Task: estimate the r2SCAN result for triclinic lanthanum dimolybdate (P1, no. 1).
Answer: unit cell volume (26 atoms) 374.4 Å³

Task: estimate the PET-OMAD-S (machine-learned potential) result for tetragonal La1 Pd2 Sb2 (P4/nmm, no. 129).
Answer: unit cell volume (Z = 2) 222.7 Å³

Task: estimate the r2SCAN+SOC result for rhombohedral Bi2 Sb6 Sn3 (R3m, no. 160).
Answer: unit cell volume (hexagonal axes, Z = 3) 1027 Å³

Q: What does PBE give for cubic dimercury oxide (Pn-3m, no. 224)?
A: The unit cell volume (Z = 2) is 149.3 Å³.

Task: estimate the LDA result for rhombohedral In1 Sb3 Se6 (R3m, no. 160).
Answer: unit cell volume (hexagonal axes, 30 atoms) 755.8 Å³ and volume per atom 25.19 Å³

Task: estimate the r2SCAN result for cubic Co4 Nb1 W1 (F-43m, no. 216).
Answer: unit cell volume (Z = 4) 303.7 Å³ and volume per atom 12.65 Å³

Task: estimate the r2SCAN result for tetragonal Hg1 Pd9 Zr2 (P4/mmm, no. 123).
Answer: unit cell volume (12 atoms) 193.1 Å³

Q: What does rev-vdW-DF2 give for tetragonal lithium gallium diselenide (I-42d, no. 122)?
A: The unit cell volume is 380.1 Å³ and the number of formula units Z is 4.

Q: What does PBEsol give for orthorhombic ordered In0.5Ga0.5As0.5Sb0.5 (Pmm2, no. 25)?
A: The unit cell volume is 113.6 Å³ and the number of atoms in the cell is 4.

Q: What does HSEsol give for orthorhombic indium orthovanadate (Cmcm, no. 63)?
A: The unit cell volume (Z = 4) is 318.0 Å³.

Q: What does PET-OMAD-S (machine-learned potential) give for orthorhombic Mo1 Si4 W1 (Cmme, no. 67)?
A: The unit cell volume is 319.8 Å³ and the number of formula units Z is 4.

Q: What does r2SCAN give for hexagonal Ni2 Sb1 Te2 (P6_3/mmc, no. 194)?
A: The unit cell volume is 217.4 Å³ and the number of atoms in the cell is 10.

Q: What does MACE-MPA-0 (machine-learned potential) give for monoclinic Al1 B1 N2 (Cm, no. 8)?
A: The unit cell volume is 131.2 Å³, the number of formula units Z is 4 and the volume per atom is 8.200 Å³.

Task: estimate the r2SCAN result for defect chalcopyrite CdAl2Te4 (I-4, no. 82).
Answer: unit cell volume 462.6 Å³, number of atoms in the cell 14 and volume per atom 33.04 Å³

Q: What does MS2 give for minium (trilead tetraoxide)?
A: The unit cell volume (28 atoms) is 520.0 Å³.

Task: estimate the r2SCAN result for SnGe2O3 (P4/mmm).
Answer: unit cell volume (12 atoms) 163.8 Å³